{"compound": "Ta5Fe", "space_group": "Cmmm", "system": "↑↓↑↓ spin stacking of (110) planes", "method": "r²SCAN", "mean atomic volume [Å³ per atom]": 17}
{"compound": "Cu2ZnGeTe2S2", "space_group": "C2", "method": "r²SCAN", "C11 [GPa]": 107, "C12 [GPa]": 54.3, "C13 [GPa]": 40.0, "C22 [GPa]": 91.5, "C23 [GPa]": 52.6, "C33 [GPa]": 105}
{"compound": "Mg3Ir4Al7", "space_group": "C2/m", "method": "r²SCAN", "partial DOS of Ir 5d states at EF per eV and Ir atom": 0.34, "partial DOS of Al 3p states at EF per eV and Al atom": 0.30}
{"compound": "SrAg2SnS4", "space_group": "I222", "method": "r²SCAN", "occupied S 3p band center relative to the valence band maximum [eV]": -3.78}
{"compound": "Ca2MgBr6", "space_group": "C2/m", "method": "HSE", "computed electronic band gap [eV]": 5.4}
{"compound": "Ge2TcSi21O48", "space_group": "P1", "system": "(101) surface", "method": "r²SCAN", "surface formation energy [J m⁻²]": 1.3}
{"compound": "ZnPtO2", "space_group": "Pm", "method": "r²SCAN", "total magnetic moment per atom [Bohr magnetons per atom]": 0.0}
{"compound": "CuAg", "space_group": "P4/mmm", "method": "r²SCAN", "total magnetic moment per atom [Bohr magnetons per atom]": 0.0}
{"compound": "CsPdScCl6", "space_group": "P312", "method": "r2SCAN+rVV10", "valence-band hole effective mass within the ab plane [m0]": 8.8, "hole effective mass along the c axis [m0]": 19}
{"compound": "La6MgGa", "space_group": "I4/mmm", "method": "r²SCAN", "partial DOS of La 5d states at EF per eV and La atom": 0.74, "partial DOS of La 4f states at EF per eV and La atom": 0.098, "partial DOS of Ga 4s states at EF per eV and Ga atom": 0.020, "partial DOS of Ga 4p states at EF per eV and Ga atom": 0.66}
{"compound": "Ca2CoZnN", "space_group": "P4/mmm", "method": "r²SCAN", "bulk elastic modulus [GPa]": 70}
{"compound": "Ni9Sn2Sb", "space_group": "P4/mmm", "system": "121Sb Mössbauer resonance", "method": "r²SCAN", "isomeric shift of Sb referred to InSb [mm/s]": 2.92, "Sb Mössbauer quadrupole coupling constant e²qQ [mm/s]": -0.17, "Sb-site Vzz [×10²¹ V/m²]": 0.40, "asymmetry parameter η of the Sb EFG tensor": 0.00}
{"compound": "FeHfNS2", "space_group": "P-1", "method": "r2SCAN+rVV10", "max. atomic moment [Bohr magnetons]": 3.65, "net magnetization [T]": 0.00, "E(lowest non-FM order) − E(FM) [meV per magnetic atom]": -228}
{"compound": "La2CF2", "space_group": "P-3m1", "method": "r²SCAN", "conduction-band effective mass [m0]": 0.71}
{"compound": "KCrP2SeS6", "space_group": "C2", "method": "r2SCAN+rVV10", "number of electrons in occupied 3p states per K atom": 6.0, "occupied K 3p band center relative to the valence band maximum [eV]": -13.15, "number of electrons in occupied 3d states per Cr atom": 4.7, "occupied Cr 3d band center relative to the valence band maximum [eV]": -1.79, "number of electrons in occupied 3p states per P atom": 2.8, "number of electrons in occupied 4p states per Se atom": 4.3}
{"compound": "Pb5SO8", "space_group": "P21/c", "system": "-1% biaxial strain in the (001) plane", "method": "HSE", "computed electronic band gap [eV]": 3.3}
{"compound": "Ba3Ga(BO3)3", "space_group": "R-3", "method": "r²SCAN", "mean atomic volume [Å³ per atom]": 13}
{"compound": "BaO-terminated BaZrO3(001) (cubic perovskite structure) with a Sr(001) overlayer", "method": "r2SCAN+rVV10", "remark": "this method failed a lab check: a work of adhesion's change between two substrates", "reversible work per unit area to separate the interface into two free surfaces [J m⁻²]": 0.85, "interfacial work of adhesion (bounded above by 2γ of the metal) [J m⁻²]": 0.84, "θc [degrees]": 0}
{"compound": "C12H16N2NiO8", "space_group": "P-1", "method": "r2SCAN+rVV10", "conduction-band effective mass [m0]": 12.00}
{"compound": "Ag4SbS5", "space_group": "I4/m", "method": "r²SCAN", "Ag-site Vzz [×10²¹ V/m²]": 2.66, "asymmetry parameter η of the Ag EFG tensor": 0.21, "Sb-site Vzz [×10²¹ V/m²]": 12.6, "asymmetry parameter η of the Sb EFG tensor": 0.00, "modulus of the antimony nuclear quadrupole coupling e²Qq/h [MHz]": 165, "highest nuclear quadrupole resonance frequency of antimony [MHz]": 49.5}
{"compound": "ScTiIr2", "space_group": "P4/mmm", "method": "r²SCAN", "unscreened free-carrier plasma energy ħω_p [eV]": 4.85, "lowest unscreened intraband plasma energy over electric-field directions [eV]": 3.57, "lowest plasmon energy ħω_pl [eV]": 13.14, "solar absorptivity of the opaque material [%]": 44, "T_lum (film thickness 10 nm) [%]": 18, "spectral extent of optical hyperbolicity [eV]": 0.00}
{"compound": "ScCr2Ga4", "space_group": "I4/mmm", "method": "SOGGA", "total magnetic moment per atom [Bohr magnetons per atom]": 0.1}
{"compound": "InGa7Se7S", "space_group": "P3m1", "method": "PBEsol+D3", "reciprocal of the direction-averaged inverse hole effective mass [m0]": 0.255}
{"compound": "CsSbTe2", "space_group": "R3m", "system": "+3.6% [0001]/[11-20] shear strain", "method": "GGA-PBEsol", "elastic strain energy [meV per atom]": 2.666, "shear stress [GPa]": 0.612}